crystal; symmetry; method; remark; result
B2 AuZn; No. 221; WC; -; "unit cell volume 30.93 Å³; number of atoms in the cell 2"
Hf3Al; Cmcm; r2SCAN; -; "unit cell volume 333.0 Å³; number of formula units Z 4; volume per atom 20.81 Å³"
CoMn; No. 187; PBE; doubtful; unit cell volume (2 atoms) 20.85 Å³
Be2B3C2N7; No. 8; rev-vdW-DF2; -; "unit-cell volume 251.7 Å³; number of atoms in the cell 28; volume per atom 8.990 Å³"